Calculations on monoclinic Tc₂O₅ (technetium pentoxide) in C2/c with r²SCAN yield a Tc–O nearest-neighbor distance of 1.83 Å.